At the DFT-HSE06 level, CsAg3Cd4F12 (space group Im-3) shows a computed lowest direct bandgap of 3.09 eV and a computed Eg^SOC of 3.04 eV.